Computed values

## Ni4CBi2 (I4/mmm)
DFT-r2SCAN results
volume of the conventional unit cell: 208.7 Å³
number of formula units Z: 2
volume per atom: 14.91 Å³

## BAsS3 (P213)
DFT-r2SCAN results
volume of the conventional unit cell (20 atoms): 614.8 Å³

## YIn2Ga2 (I4/mmm)
DFT-PBEsol results
cell volume V: 232.5 Å³
number of atoms in the cell: 10
volume per atom: 23.25 Å³

## BeMgSn2P4 (I-42m)
SCAN results
unit-cell volume (16 atoms): 354.7 Å³

## In(SeO3)Cl (Pnma)
r2SCAN+rVV10 results
unit cell volume (24 atoms): 395.3 Å³

## La4Pt2I (R-3m)
r2SCAN+rVV10 results
volume of the conventional unit cell (hexagonal axes): 703.7 Å³
number of atoms in the cell: 21

## Ge3Sn (P3m1)
MACE-MPA-0 (machine-learned potential) results
conventional cell volume: 105.2 Å³
number of formula units Z: 1

## Mn (R-3m)
DFT (LDA) results
unit cell volume (hexagonal axes, 9 atoms): 90.90 Å³

## TlSnO3 (Pm-3m)
r2SCAN+rVV10 results
cell volume V (Z = 1): 66.30 Å³

## Cr4O5F2 (P-1)
r2SCAN+U+rVV10 results
volume of the conventional unit cell: 228.4 Å³
number of atoms in the cell: 22

## Ca2YNbO6 (P21/c)
DFT-r2SCAN results
volume of the conventional unit cell: 261.4 Å³
number of atoms in the cell: 20

## CdScBi (P4/nmm)
MACE-MPA-0 (machine-learned potential) results
unit cell volume (Z = 2): 158.1 Å³

## Hf3Nb2C5 (R-3m)
PET-OMAD-S (machine-learned potential) results
unit-cell volume (hexagonal axes, Z = 3): 350.6 Å³

## AlPS4 (I-4)
MACE-MPA-0 (machine-learned potential) results
unit cell volume (Z = 2): 280.9 Å³

## FeB (Cmcm)
DFT-PBEsol results
unit cell volume (8 atoms): 61.81 Å³

## spinel Sn3N4
DFT-PBE results
unit cell volume: 757.3 Å³
number of atoms in the cell: 56